First-principles data

At the r2SCAN+U+rVV10 level, UTiBr6 (C2/m) shows an energy above hull of 72 meV/atom, a density of 5.07 g/cm³ and a formation energy with spin-orbit coupling of -1.525 eV/atom.
At the r2SCAN+rVV10 level, amorphous Te-Ag-Sb-Ge (25 at.% Ag, 14 at.% Sb and 9 at.% Ge, balance Te) (remark: a learned potential made the glass) shows a density of 6.56 g/cm³.
At the DFT (r2SCAN) level, ZnAlPS (R3m) shows a largest shear thickness coupling k2 of 0.1 %, a largest clamped film e31f of 0.05 C/m² and a largest harvesting figure of 0 GPa.
At the r2SCAN+rVV10 level, TlHg3Cl7 (C2/m) shows an electron mass within layers of 0.61 m_e, an electron density of states mass of 0.87 m_e, an effective density of conduction states at 300 K of 2e+19 per cm³, a distance to the next conduction band of 0.99 eV, a hole mass of 0.85 m_e and a hole mass within layers of 0.58 m_e.
According to r2SCAN+rVV10 with HSE06 band edges, Li replacing Hg in ordered Mg0.5Hg0.25Cd0.25Se (I-42m) (remark: further charges may be stable) has a transition level above valence band (0/-1) of 0.38 eV and a transition level below conduction band (0/-1) of 1.60 eV.
At the DFT (r2SCAN) level, Sc2MnSi2 (C2/m) shows a Curie Weiss temperature of -73 K, a magnon bandwidth of 288 meV and a fastest magnon speed of 77 km/s.
According to r2SCAN+U, BaCoTeO6 (C2) (temperature: 600 K) has a lattice thermal conductivity within one 100 nm grain (a) of 3.2 W/(m K), a lattice thermal conductivity within one 100 nm grain (b) of 2.7 W/(m K) and a lattice thermal conductivity within one 100 nm grain (c) of 1.5 W/(m K).
According to r2SCAN+rVV10, ordered SnSe1.75S0.25 (Cm) has a hole mass (harmonic mean over directions) of 0.528 m_e.
According to DFT (r2SCAN), Pd3Ag4 (C2/m) has a unscreened plasma energy of free electrons of 6.00 eV, a least unscreened plasma energy over polarisations of 5.50 eV, a plasmonic quality −ε1/ε2 at 633 nm of 0.51, a sunlight absorbed by an opaque piece of 34 %, a daylight through a 10 nm film of 30 % and a width of hyperbolic range of 0.00 eV.
At the DFT (r2SCAN) level, Y3PtAg2In3 (P-62m) shows a bulk modulus of 87 GPa.
According to HSE06 with spin–orbit coupling, n-type conduction in Rb3PtH5 (P4/mbm) has a Seebeck coefficient at 600 K (doping 1e+18 per cm³) of -700 μV/K, a Seebeck coefficient at 600 K (doping 1e+19 per cm³) of -501 μV/K, a Seebeck coefficient at 600 K (doping 1e+20 per cm³) of -304 μV/K and a Seebeck coefficient at 600 K (doping 1e+21 per cm³) of -115 μV/K.
According to hybrid DFT (HSE06), CoAl2 (Cmcm) has an elastic Debye temperature of 619.4 K.